At the PBEsol level, cubic Rh2Sr [Fd-3m] shows a unit cell volume of 442.9 Å³, a number of formula units Z of 8 and a volume per atom of 18.45 Å³.
At the HSE03 level, tetragonal AlCuTi2 [P4/mmm] shows a unit cell volume (4 atoms) of 60.57 Å³ and a volume per atom of 15.14 Å³.
At the r2SCAN level, monoclinic Ru2ZnBa6O12 [C2/m] shows a unit cell volume (42 atoms) of 656.5 Å³.
At the vdW-DF3-opt1 level, orthorhombic CoSi [Immm] shows a unit cell volume (Z = 4) of 92.26 Å³.
According to MACE-MPA-0 (machine-learned potential), HfZrSnO6 [P3m1] has a unit cell volume (9 atoms) of 100.4 Å³.
According to rigid-ion Morse (force field), SrTiO3 [Amm2] (remark: doubtful) has a unit cell volume of 120.7 Å³ and a number of atoms in the cell of 10.
According to B3LYP, monoclinic ordered Sn0.5Si0.5PbO4 [C2/m] has a unit cell volume of 288.9 Å³ and a number of atoms in the cell of 24.
At the PBEsol level, Ga13P2 [R-3m] shows a unit cell volume (hexagonal axes, 45 atoms) of 1023 Å³ and a volume per atom of 22.74 Å³.
According to CHGNet 0.3.0 (machine-learned potential), Zr2Ag [I4/mmm] (remark: doubtful: it relaxed to a cell whose proportions differ from the given one's by over 8%) has a unit cell volume (6 atoms) of 127.5 Å³ and a volume per atom of 21.25 Å³.
At the r2SCAN+U level, tetragonal CrMn6O7 [P4_2/mmc] shows a unit cell volume of 363.4 Å³ and a number of atoms in the cell of 28.
According to r2SCAN+U, orthorhombic FeRbSiO4 [Pna2_1] has a unit cell volume (28 atoms) of 452.2 Å³.
According to PBEsol, Sn4GeSiO8 [P3m1] has a unit cell volume of 223.5 Å³, a number of formula units Z of 1 and a volume per atom of 15.96 Å³.
According to r2SCAN, Hg5S2Te3 [I-4m2] has a unit cell volume (20 atoms) of 630.4 Å³.
According to r2SCANh, tetragonal AgThAsO [P4/nmm] has a unit cell volume (8 atoms) of 146.4 Å³ and a volume per atom of 18.30 Å³.
At the PBEsol level, CuPt-ordered InGaP2 [R3m] shows a unit cell volume (hexagonal axes) of 273.3 Å³ and a number of formula units Z of 3.
At the r2SCAN level, cubic ZrTh31 [Pm-3m] shows a unit cell volume of 1021 Å³, a number of atoms in the cell of 32 and a volume per atom of 31.92 Å³.
At the PET-MAD-S 1.6+D3(BJ) (machine-learned potential) level, cubic Ra3BaF8 [Pm-3m] shows a unit cell volume (12 atoms) of 259.2 Å³.
According to r2SCAN, orthorhombic SbO5P [Fddd] has a unit cell volume (112 atoms) of 1378 Å³.
At the r2SCAN level, tetragonal Sn3Ga2In [I-4m2] shows a unit cell volume (Z = 2) of 294.9 Å³ and a volume per atom of 24.57 Å³.
At the HSE06 level, La2IrAg [P21/m] shows a unit cell volume of 217.1 Å³ and a number of atoms in the cell of 8.
At the SevenNet-0 (machine-learned potential) level, Fe5Ge2 [Ibam] shows a unit cell volume of 354.2 Å³ and a number of formula units Z of 4.
At the LDA+U level, tetragonal TiZrCa2O6 [P4/mmm] shows a unit cell volume of 123.9 Å³, a number of formula units Z of 1 and a volume per atom of 12.39 Å³.
At the HSE06 level, Lu2Cu2SrPbSe6 [Amm2] shows a unit cell volume (24 atoms) of 572.1 Å³ and a volume per atom of 23.84 Å³.
According to PBEsol, tetragonal TaHf3CN3 [P4/mmm] has a unit cell volume (8 atoms) of 90.44 Å³ and a volume per atom of 11.30 Å³.
According to PBEsol, monoclinic ZnAu2CuBa4 [Cm] has a unit cell volume of 1041 Å³ and a number of atoms in the cell of 32.
According to r2SCANh, Sn4GeSbI [Fdd2] has a unit cell volume of 1834 Å³ and a number of atoms in the cell of 56.
According to r2SCAN, GdCrO3 [Pnma] has a unit cell volume (Z = 4) of 223.0 Å³ and a volume per atom of 11.15 Å³.
At the PBEsol level, cubic Cu3PS4 [P-43m] shows a unit cell volume of 134.3 Å³, a number of formula units Z of 1 and a volume per atom of 16.78 Å³.
At the r2SCAN+rVV10 level, orthorhombic AlMgH5 [C222_1] shows a unit cell volume (28 atoms) of 247.0 Å³.
According to PBEsol, rhombohedral InCdGaO4 [R3m] has a unit cell volume (hexagonal axes) of 268.7 Å³ and a number of atoms in the cell of 21.
At the LDA level, CuO [P42/mmc] shows a unit cell volume of 41.43 Å³, a number of atoms in the cell of 4 and a volume per atom of 10.36 Å³.
According to HSEsol, TiNb2Ga [P42/mmc] has a unit cell volume (8 atoms) of 130.6 Å³ and a volume per atom of 16.33 Å³.